- tetragonal rubidium tetrachlorochromate(II) (space group #139): r2SCAN+U+rVV10 unscreened Drude plasma frequency ħω_p 1.57 eV, minimum unscreened plasma energy over polarizations 0.17 eV, lowest plasmon energy ħω_pl 1.46 eV, threshold photon energy ħω_ib for interband absorption 0.46 eV, spectral width of the transmission window above the plasmon 4.86 eV, solar absorptivity of the opaque material 87 %